We ran r²SCAN+rVV10 shifted to the HSE06 gap on NbS$_{2}$Br$_{2}$ (C2/m, no. 12) and found that its theoretical absorption edge offset above E$_{g}$ is 0.50 eV, its direct absorption edge (α = 10 μm⁻¹) is 3.59 eV, its α$_{direct}$ at λ = 589 nm is 0.00 per μm and its maximum theoretical PV efficiency for a 0.5-micrometer-thick absorber (direct absorption only) is 7.7 %.
We ran r²SCAN+rVV10 shifted to the HSE06 gap on UAg2Rb2S4 (C2/m) and found that its theoretical absorption edge offset above E$_{g}$ is 0.32 eV, its direct absorption edge (α = 10 μm⁻¹) is 3.07 eV, its α$_{direct}$ at λ = 589 nm is 0.00 per μm and its maximum theoretical PV efficiency for a 0.5-micrometer-thick absorber (direct absorption only) is 10.4 %.
When SrCaZnAsP (Cmc2$_{1}$, no. 36) is calculated with r²SCAN shifted to the HSE06 gap, the theoretical absorption edge offset above E$_{g}$ is 0.29 eV, the direct absorption edge (α = 10 μm⁻¹) is 2.72 eV, the α$_{direct}$ at λ = 589 nm is 2.9 per μm and the maximum theoretical PV efficiency for a 0.5-micrometer-thick absorber (direct absorption only) is 22.1 %.
When Mn2Fe5Si8O24 (Pnnm) is calculated with r²SCAN+U shifted to the HSE06 gap, the theoretical absorption edge offset above E$_{g}$ is 0.11 eV, the direct absorption edge (α = 10 μm⁻¹) is 4.66 eV, the α$_{direct}$ at λ = 589 nm is 0.00 per μm and the maximum theoretical PV efficiency for a 0.5-micrometer-thick absorber (direct absorption only) is 14.0 %.
We ran r²SCAN+rVV10 shifted to the HSE06 gap on K$_{2}$HgNpS$_{4}$ (P2/m, no. 10) and found that its theoretical absorption edge offset above E$_{g}$ is 0.39 eV, its direct absorption edge (α = 10 μm⁻¹) is 3.04 eV, its α$_{direct}$ at λ = 589 nm is 4.8 per μm and its maximum theoretical PV efficiency for a 0.5-micrometer-thick absorber (direct absorption only) is 17.1 %.
When AgIrTe$_{2}$ (R-3m, no. 166) is calculated with r²SCAN+rVV10 shifted to the HSE06 gap, the theoretical absorption edge offset above E$_{g}$ is 0.97 eV, the direct absorption edge (α = 10 μm⁻¹) is 1.80 eV, the α$_{direct}$ at λ = 589 nm is 24 per μm and the maximum theoretical PV efficiency for a 0.5-micrometer-thick absorber (direct absorption only) is 8.6 %.
When Na3SnCl6 (R3) is calculated with r²SCAN+rVV10 shifted to the HSE06 gap, the theoretical absorption edge offset above E$_{g}$ is 0.08 eV, the direct absorption edge (α = 10 μm⁻¹) is 1.05 eV, the α$_{direct}$ at λ = 589 nm is 0.00 per μm and the maximum theoretical PV efficiency for a 0.5-micrometer-thick absorber (direct absorption only) is 2.4 %.
When UOIBr (Pc) is calculated with r²SCAN+rVV10 shifted to the HSE06 gap, the theoretical absorption edge offset above E$_{g}$ is 0.00 eV, the direct absorption edge (α = 10 μm⁻¹) is 2.06 eV, the α$_{direct}$ at λ = 589 nm is 15 per μm and the maximum theoretical PV efficiency for a 0.5-micrometer-thick absorber (direct absorption only) is 26.2 %.
When Sc$_{3}$TiO$_{6}$ (P-1, no. 2) is calculated with r²SCAN+U shifted to the HSE06 gap, the theoretical absorption edge offset above E$_{g}$ is 0.17 eV, the direct absorption edge (α = 10 μm⁻¹) is 5.94 eV, the α$_{direct}$ at λ = 589 nm is 0.00 per μm and the maximum theoretical PV efficiency for a 0.5-micrometer-thick absorber (direct absorption only) is 11.4 %.
When Ta$_{2}$Co$_{2}$InSb (I-42d, no. 122) is calculated with r²SCAN shifted to the HSE06 gap, the theoretical absorption edge offset above E$_{g}$ is 0.28 eV, the direct absorption edge (α = 10 μm⁻¹) is 1.93 eV, the α$_{direct}$ at λ = 589 nm is 15 per μm and the maximum theoretical PV efficiency for a 0.5-micrometer-thick absorber (direct absorption only) is 27.5 %.
We ran r²SCAN+U shifted to the HSE06 gap on Ti3NbO8 (Cmc21) and found that its theoretical absorption edge offset above E$_{g}$ is 0.14 eV, its direct absorption edge (α = 10 μm⁻¹) is 1.15 eV, its α$_{direct}$ at λ = 589 nm is 11 per μm and its maximum theoretical PV efficiency for a 0.5-micrometer-thick absorber (direct absorption only) is 26.0 %.
We ran r²SCAN+rVV10 shifted to the HSE06 gap on Pb$_{2}$SnS$_{2}$Cl$_{2}$ (C2/m, no. 12) and found that its theoretical absorption edge offset above E$_{g}$ is 0.11 eV, its direct absorption edge (α = 10 μm⁻¹) is 2.99 eV, its α$_{direct}$ at λ = 589 nm is 2.5 per μm and its maximum theoretical PV efficiency for a 0.5-micrometer-thick absorber (direct absorption only) is 23.1 %.
We ran r²SCAN shifted to the HSE06 gap on Ba$_{2}$CuGaS$_{4}$ (P2$_{1}$/m, no. 11) and found that its theoretical absorption edge offset above E$_{g}$ is 0.43 eV, its direct absorption edge (α = 10 μm⁻¹) is 3.23 eV, its α$_{direct}$ at λ = 589 nm is 0.00 per μm and its maximum theoretical PV efficiency for a 0.5-micrometer-thick absorber (direct absorption only) is 5.8 %.
We ran r²SCAN shifted to the HSE06 gap on RuLaCa2O6 (P-1) and found that its theoretical absorption edge offset above E$_{g}$ is 0.32 eV, its direct absorption edge (α = 10 μm⁻¹) is 3.14 eV, its α$_{direct}$ at λ = 589 nm is 0.00 per μm and its maximum theoretical PV efficiency for a 0.5-micrometer-thick absorber (direct absorption only) is 5.6 %.
We ran r²SCAN+rVV10 shifted to the HSE06 gap on USc2Rb2Se6 (C2/m) and found that its theoretical absorption edge offset above E$_{g}$ is 0.08 eV, its direct absorption edge (α = 10 μm⁻¹) is 3.52 eV, its α$_{direct}$ at λ = 589 nm is 0.00 per μm and its maximum theoretical PV efficiency for a 0.5-micrometer-thick absorber (direct absorption only) is 9.1 %.
We ran r²SCAN shifted to the HSE06 gap on Ag$_{3}$VS$_{4}$ (Pmn2$_{1}$, no. 31) and found that its theoretical absorption edge offset above E$_{g}$ is 0.37 eV, its direct absorption edge (α = 10 μm⁻¹) is 1.89 eV, its α$_{direct}$ at λ = 589 nm is 29 per μm and its maximum theoretical PV efficiency for a 0.5-micrometer-thick absorber (direct absorption only) is 20.9 %.